DFT results

CdCoDy4 [F-43m] was studied in r2SCAN meta-GGA, where its energy above hull equals 0.0 meV/atom, its states at Fermi level equals 0.71 per eV per atom, its unenhanced Sommerfeld coefficient equals 10.02 mJ/(mol K²) and its density equals 9.21 g/cm³.
Within r2SCAN meta-GGA, Al2AgTi [P4/mmm] is found to have an energy above hull of 53 meV/atom, a cohesive energy of 3.98 eV/atom, a states at Fermi level of 0.45 per eV per atom, an unenhanced Sommerfeld coefficient of 4.24 mJ/(mol K²) and a density of 5.46 g/cm³.
NiV6Si [Pm-3] was studied in r2SCAN meta-GGA, where its energy above hull equals 26 meV/atom, its cohesive energy equals 4.98 eV/atom, its states at Fermi level equals 1.12 per eV per atom, its unenhanced Sommerfeld coefficient equals 21.04 mJ/(mol K²) and its density equals 6.44 g/cm³.
PuMn2Se4 [Cmcm] was studied in r2SCAN meta-GGA, where its energy above hull equals 34 meV/atom, its cohesive energy equals 4.05 eV/atom, its states at Fermi level equals 0.47 per eV per atom, its unenhanced Sommerfeld coefficient equals 7.77 mJ/(mol K²), its density equals 7.09 g/cm³ and its formation energy with spin-orbit coupling equals -1.208 eV/atom.
Sn2Ba2Ge [C2/m] was studied in r2SCAN meta-GGA, where its energy above hull equals 114 meV/atom, its cohesive energy equals 3.52 eV/atom, its states at Fermi level equals 0.42 per eV per atom, its unenhanced Sommerfeld coefficient equals 4.95 mJ/(mol K²), its density equals 5.66 g/cm³ and its formation energy with spin-orbit coupling equals -0.624 eV/atom.
AlGaSc [Immm] was studied in r2SCAN meta-GGA, where its energy above hull equals 26 meV/atom, its cohesive energy equals 4.05 eV/atom, its states at Fermi level equals 0.36 per eV per atom, its unenhanced Sommerfeld coefficient equals 2.52 mJ/(mol K²) and its density equals 4.42 g/cm³.
Pt5Pd5Rh2 [C2/m] was studied in r2SCAN meta-GGA, where its energy above hull equals 21 meV/atom, its cohesive energy equals 5.00 eV/atom, its states at Fermi level equals 1.10 per eV per atom, its unenhanced Sommerfeld coefficient equals 31.0 mJ/(mol K²), its density equals 15.85 g/cm³ and its formation energy with spin-orbit coupling equals -0.015 eV/atom.
Within r2SCAN meta-GGA, Ca3Cu2Ge3 [Cmcm] is found to have an energy above hull of 21 meV/atom, a cohesive energy of 3.77 eV/atom, a states at Fermi level of 0.37 per eV per atom, an unenhanced Sommerfeld coefficient of 6.88 mJ/(mol K²) and a density of 4.74 g/cm³.
CuNiSe3 [C2/m] was studied in r2SCAN meta-GGA, where its energy above hull equals 55 meV/atom, its cohesive energy equals 3.45 eV/atom, its states at Fermi level equals 0.34 per eV per atom, its unenhanced Sommerfeld coefficient equals 4.05 mJ/(mol K²) and its density equals 6.39 g/cm³.
ordered BaCuAs0.5P0.5 [P-6m2] was studied in r2SCAN meta-GGA, where its energy above hull equals 6 meV/atom, its cohesive energy equals 3.91 eV/atom, its states at Fermi level equals 0.10 per eV per atom, its unenhanced Sommerfeld coefficient equals 0.72 mJ/(mol K²) and its density equals 5.80 g/cm³.
Within r2SCAN meta-GGA, BaAg2In [P63/mmc] is found to have an energy above hull of 48 meV/atom, a cohesive energy of 2.86 eV/atom, a states at Fermi level of 0.56 per eV per atom, an unenhanced Sommerfeld coefficient of 5.28 mJ/(mol K²) and a density of 6.72 g/cm³.
Within r2SCAN meta-GGA, InNiCu2S4 [I-42m] is found to have an energy above hull of 23 meV/atom, a cohesive energy of 3.83 eV/atom, a states at Fermi level of 0.24 per eV per atom, an unenhanced Sommerfeld coefficient of 4.56 mJ/(mol K²) and a density of 4.68 g/cm³.
ZnLa6Se5 [C2/m] was studied in r²SCAN+rVV10, where its energy above hull equals 16 meV/atom, its cohesive energy equals 5.31 eV/atom, its states at Fermi level equals 0.51 per eV per atom, its unenhanced Sommerfeld coefficient equals 14.4 mJ/(mol K²) and its density equals 6.27 g/cm³.
Within r2SCAN meta-GGA, Nb3TiSe6 [P6322] is found to have an energy above hull of 0.0 meV/atom, a cohesive energy of 5.07 eV/atom, a states at Fermi level of 0.06 per eV per atom, an unenhanced Sommerfeld coefficient of 1.5 mJ/(mol K²) and a density of 6.41 g/cm³.
Within r²SCAN+rVV10, La5Sb2NSe [P4/mmm] is found to have an energy above hull of 113 meV/atom, a cohesive energy of 5.27 eV/atom, a states at Fermi level of 0.75 per eV per atom, an unenhanced Sommerfeld coefficient of 15.93 mJ/(mol K²), a density of 6.43 g/cm³ and a formation energy with spin-orbit coupling of -1.472 eV/atom.
Within r²SCAN+rVV10, FeMnSe4 [P2/m] is found to have an energy above hull of 58 meV/atom, a cohesive energy of 3.65 eV/atom, a states at Fermi level of 0.31 per eV per atom, an unenhanced Sommerfeld coefficient of 4.38 mJ/(mol K²) and a density of 5.87 g/cm³.
Within r2SCAN meta-GGA, InMg2Ba5 [Pbam] is found to have an energy above hull of 50 meV/atom, a cohesive energy of 2.16 eV/atom, a states at Fermi level of 0.63 per eV per atom, an unenhanced Sommerfeld coefficient of 11.84 mJ/(mol K²) and a density of 3.83 g/cm³.
Cu2MnGe [P4/mmm] was studied in r2SCAN meta-GGA, where its energy above hull equals 14 meV/atom, its cohesive energy equals 3.80 eV/atom, its states at Fermi level equals 0.28 per eV per atom, its unenhanced Sommerfeld coefficient equals 2.64 mJ/(mol K²) and its density equals 8.15 g/cm³.
Within r2SCAN meta-GGA, Ta5Sr3O15 [P4/mbm] is found to have an energy above hull of 32 meV/atom, a cohesive energy of 7.06 eV/atom, a states at Fermi level of 0.11 per eV per atom, an unenhanced Sommerfeld coefficient of 6.0 mJ/(mol K²), a density of 7.63 g/cm³ and a formation energy with spin-orbit coupling of -3.243 eV/atom.
Rh2IrPt [P4/mmm] was studied in r2SCAN meta-GGA, where its energy above hull equals 0.0 meV/atom, its cohesive energy equals 5.97 eV/atom, its states at Fermi level equals 1.02 per eV per atom, its unenhanced Sommerfeld coefficient equals 9.60 mJ/(mol K²), its density equals 17.31 g/cm³ and its formation energy with spin-orbit coupling equals -0.057 eV/atom.
Within r2SCAN meta-GGA, Zn4NiBa2 [I4/mmm] is found to have an energy above hull of 86 meV/atom, a cohesive energy of 2.23 eV/atom, a states at Fermi level of 0.70 per eV per atom, an unenhanced Sommerfeld coefficient of 11.55 mJ/(mol K²) and a density of 5.23 g/cm³.
Cr3CAs [Cmcm] was studied in r2SCAN meta-GGA, where its energy above hull equals 57 meV/atom, its cohesive energy equals 4.30 eV/atom, its states at Fermi level equals 0.31 per eV per atom, its unenhanced Sommerfeld coefficient equals 3.60 mJ/(mol K²) and its density equals 6.41 g/cm³.
Within r2SCAN meta-GGA, Sc3Ni2B2N3 [I4/mmm] is found to have an energy above hull of 27 meV/atom, a cohesive energy of 6.22 eV/atom, a states at Fermi level of 0.31 per eV per atom, an unenhanced Sommerfeld coefficient of 7.3 mJ/(mol K²) and a density of 5.07 g/cm³.
AgY4Se3 [Cmmm] was studied in r2SCAN meta-GGA, where its energy above hull equals 31 meV/atom, its cohesive energy equals 4.93 eV/atom, its states at Fermi level equals 0.64 per eV per atom, its unenhanced Sommerfeld coefficient equals 12.08 mJ/(mol K²) and its density equals 5.91 g/cm³.
Ga5Rh2Sr [Immm] was studied in r2SCAN meta-GGA, where its energy above hull equals 36 meV/atom, its cohesive energy equals 3.96 eV/atom, its states at Fermi level equals 0.42 per eV per atom, its unenhanced Sommerfeld coefficient equals 7.92 mJ/(mol K²) and its density equals 7.21 g/cm³.
CuSnP [P-6m2] was studied in r2SCAN meta-GGA, where its energy above hull equals 181 meV/atom, its cohesive energy equals 3.43 eV/atom, its states at Fermi level equals 0.23 per eV per atom, its unenhanced Sommerfeld coefficient equals 1.62 mJ/(mol K²), its density equals 6.24 g/cm³ and its formation energy with spin-orbit coupling equals 0.086 eV/atom.
Cu4RhHf [F-43m] was studied in r2SCAN meta-GGA, where its energy above hull equals 16 meV/atom, its cohesive energy equals 4.87 eV/atom, its states at Fermi level equals 0.74 per eV per atom, its unenhanced Sommerfeld coefficient equals 10.50 mJ/(mol K²), its density equals 11.33 g/cm³ and its formation energy with spin-orbit coupling equals -0.303 eV/atom.
Within r2SCAN meta-GGA, MgTa4Ru5 [P4/mmm] is found to have an energy above hull of 55 meV/atom, a cohesive energy of 6.92 eV/atom, a states at Fermi level of 0.60 per eV per atom, an unenhanced Sommerfeld coefficient of 14.0 mJ/(mol K²), a density of 13.29 g/cm³ and a formation energy with spin-orbit coupling of -0.427 eV/atom.
PaLa2Cs3S6 [C2/m] was studied in r²SCAN+rVV10, where its energy above hull equals 22 meV/atom, its cohesive energy equals 5.03 eV/atom, its states at Fermi level equals 0.55 per eV per atom, its unenhanced Sommerfeld coefficient equals 15.7 mJ/(mol K²), its density equals 4.89 g/cm³ and its formation energy with spin-orbit coupling equals -2.025 eV/atom.
U3Tl2Se6 [C2/m] was studied in r²SCAN+rVV10, where its energy above hull equals 35 meV/atom, its cohesive energy equals 4.82 eV/atom, its states at Fermi level equals 0.49 per eV per atom, its unenhanced Sommerfeld coefficient equals 12.6 mJ/(mol K²), its density equals 7.59 g/cm³ and its formation energy with spin-orbit coupling equals -1.245 eV/atom.
IrRhPuGe2 [I-4m2] was studied in r2SCAN meta-GGA, where its energy above hull equals 0.0 meV/atom, its cohesive energy equals 5.51 eV/atom, its states at Fermi level equals 0.52 per eV per atom, its unenhanced Sommerfeld coefficient equals 6.10 mJ/(mol K²), its density equals 12.68 g/cm³ and its formation energy with spin-orbit coupling equals -0.769 eV/atom.
Within r2SCAN meta-GGA, NiIr2Cu [P4mm] is found to have an energy above hull of 74 meV/atom, a cohesive energy of 5.64 eV/atom, a states at Fermi level of 0.92 per eV per atom, an unenhanced Sommerfeld coefficient of 8.64 mJ/(mol K²), a density of 16.56 g/cm³ and a formation energy with spin-orbit coupling of 0.057 eV/atom.